crystal	symmetry	theory	remark	result
BaSnRuO5	Pbam, no. 55	HSE06 hybrid DFT	-	net moment per formula unit 0.00 μB
Mn2Rh3Ge	P-3m1, no. 164	r2SCAN meta-GGA	-	M_tot 9.12 μB per formula unit
ScTi2AlC4	Immm, no. 71	r2SCAN meta-GGA	-	magnetic moment 0.00 μB/formula unit
Sr3Cu2O4	C2/c, no. 15	r2SCAN meta-GGA	-	M_tot 0.00 μB per formula unit
VSi2N4	P63/mmc	r²SCAN+rVV10	the magnetic order is undecided	magnetic moment per formula unit 1.00 μB
Ti3N4	C2/m, no. 12	r2SCAN meta-GGA	-	net magnetic moment 0.00 μB/formula unit
Li3TaS4	I-43m, no. 217	HSE06 hybrid DFT	-	magnetic moment per formula unit 0.00 μB
Cs2Y2S3	R-3m	rev-vdW-DF2	-	total spin moment per formula unit 0.00 μB
BaPbMnO4	I4mm, no. 107	PBEsol+SOC	-	magnetic moment 0.00 μB/formula unit
NaLi3(SO4)2	P-3, no. 147	r2SCAN meta-GGA	-	net magnetic moment 0.00 μB per formula unit
Ba2RuSnO6	Fm-3m, no. 225	DFT (PBE)	other calculations of this phase find no net moment	magnetic moment 2.20 μB/formula unit
WMn4Al	F-43m	vdW-DF-cx	doubtful; other calculations of this phase find no net moment	magnetic moment 1.11 μB per formula unit